Compound; Symmetry; Functional; Compression modulus [GPa]
Nb2CuCS2; P3m1, No. 156; DFT-PBEsol; 174
BaSr7Si4O16; P1, No. 1; DFT (r2SCAN); 89